Calculated properties

BePt2S3 (I-4m2), carriers: both
functional: HSE06 hybrid DFT
minimum eigenvalue of the electron effective mass tensor at the HSE06 level: 0.37 mₑ
maximum eigenvalue of the electron effective mass tensor at the HSE06 level: 0.50 mₑ
assured m*_DOS,e (HSE06): 0.70 mₑ
n-type Fermi surface complexity factor Nv*K* from HSE06: 2
assured HSE06 conduction-band complexity factor: 2
smallest HSE06-calculated vertical energy difference between the electron band and the next band near the CB edge: 1.47 eV